Computed values

formula; space group; functional; V_zz(Mn) [×10²¹ V/m²]; EFG asymmetry parameter η at the Mn site; unsigned quadrupole coupling constant (QCC) of Mn [MHz]; highest pure quadrupole resonance frequency of manganese [MHz]; V_zz(C) [×10²¹ V/m²]; EFG asymmetry parameter η at the C site
La21Mn8C12Bi7; Fm-3m; r2SCAN meta-GGA; 5.70; 0.00; 45.5; 13.7; 1.14; 0.92